{"formula": "rhombohedral Hf₂CN", "sg": "R3̄m", "xc": "PET-OMAD-S (machine-learned potential)", "conventional cell volume (hexagonal axes) [Å³]": 283.9, "number of atoms in the cell": 24}
{"formula": "Ta2OsB2", "sg": "P4/mnc", "xc": "r²SCAN", "conventional cell volume [Å³]": 237.2, "number of atoms in the cell": 20, "volume per atom [Å³]": 11.86}
{"formula": "hexagonal WC", "sg": "P-6m2", "xc": "optB88-vdW", "conventional cell volume (2 atoms) [Å³]": 21.00}
{"formula": "Sc3Ru3BP2", "sg": "P-62m", "xc": "SevenNet-0 (machine-learned potential)", "conventional cell volume (9 atoms) [Å³]": 127.2, "volume per atom [Å³]": 14.13}
{"formula": "Cu2Al", "sg": "I4/mmm", "xc": "SevenNet-l3i5 (machine-learned potential)", "conventional cell volume (Z = 2) [Å³]": 76.14, "volume per atom [Å³]": 12.69}
{"formula": "hexagonal gadolinium aluminum silicide (GdAlSi)", "sg": "P6̄m2", "xc": "r²SCAN", "conventional cell volume (3 atoms) [Å³]": 61.35}
{"formula": "monoclinic LiAg₃Ge₂O₆", "sg": "P2₁", "xc": "r2SCAN+D3(BJ)", "conventional cell volume [Å³]": 315.9, "number of atoms in the cell": 24}
{"formula": "trigonal Cd₂Cl₃Br", "sg": "P3m1", "xc": "PET-MAD-S 1.6+D3(BJ) (machine-learned potential)", "conventional cell volume [Å³]": 153.9, "number of formula units Z": 1}
{"formula": "zinc-blende GaAs", "sg": "F-43m", "xc": "PET-OMat-S (machine-learned potential)", "conventional cell volume [Å³]": 190.6, "number of atoms in the cell": 8}
{"formula": "tetragonal cesium nickel indium selenide (CsNi₅InSe₂)", "sg": "P4/mmm", "xc": "PBE", "conventional cell volume [Å³]": 164.2, "number of formula units Z": 1, "volume per atom [Å³]": 18.25}
{"formula": "orthorhombic calcium niobium nitride (Ca₃NbN₃)", "sg": "Cmcm", "xc": "PET-OMat-S (machine-learned potential)", "conventional cell volume (28 atoms) [Å³]": 484.7}
{"formula": "zincblende indium bismuthide", "xc": "PBE", "conventional cell volume [Å³]": 320.7, "number of formula units Z": 4, "volume per atom [Å³]": 40.09}
{"formula": "Ba2HfTe4", "sg": "I4/mmm", "xc": "PBEsol", "conventional cell volume (Z = 2) [Å³]": 517.4}
{"formula": "tetragonal intermetallic Ta₃Ga", "sg": "P4/mmm", "xc": "r2SCAN+SOC", "conventional cell volume [Å³]": 68.34, "number of formula units Z": 1}
{"formula": "trigonal strontium zirconium tin oxide (Sr₃ZrSn₂O₉)", "sg": "P3̄m1", "xc": "SevenNet-l3i5 (machine-learned potential)", "conventional cell volume (15 atoms) [Å³]": 212.7}
{"formula": "trigonal barium manganese iron oxide (Ba₃MnFe₂O₉)", "sg": "P3̄m1", "xc": "r²SCAN", "conventional cell volume (Z = 4) [Å³]": 771.0}
{"formula": "rhombohedral Zr₄C₃P", "sg": "R3̄m", "xc": "HSE06", "conventional cell volume (hexagonal axes) [Å³]": 339.9, "number of formula units Z": 3, "volume per atom [Å³]": 14.16}
{"formula": "monoclinic barium strontium magnesium arsenide (Ba₂SrMg₂As₄)", "sg": "C2/m", "xc": "GAM", "conventional cell volume [Å³]": 541.6, "number of atoms in the cell": 18}
{"formula": "monoclinic Hf₆Ta₂Si₂GeC", "sg": "C2", "xc": "r²SCAN", "conventional cell volume [Å³]": 409.2, "number of formula units Z": 2, "volume per atom [Å³]": 17.05}
{"formula": "HfTa2Nb2C5", "sg": "Cm", "xc": "PBEsol", "conventional cell volume [Å³]": 223.8, "number of atoms in the cell": 20}
{"formula": "tetragonal intermetallic CuCo₄", "sg": "I4/m", "xc": "PET-OMat-S (machine-learned potential)", "conventional cell volume (10 atoms) [Å³]": 110.3}
{"formula": "BaSr3Mg4Ag4", "sg": "Amm2", "xc": "PET-OMat-S (machine-learned potential)", "conventional cell volume [Å³]": 711.3, "number of formula units Z": 2, "volume per atom [Å³]": 29.64}
{"formula": "tetragonal intermetallic Ti₂Ni", "sg": "I4/mmm", "xc": "r²SCAN", "conventional cell volume (Z = 2) [Å³]": 86.63}
{"formula": "IrRhCuSi", "sg": "F-43m", "xc": "PBEsol", "conventional cell volume (Z = 4) [Å³]": 199.7, "volume per atom [Å³]": 12.48}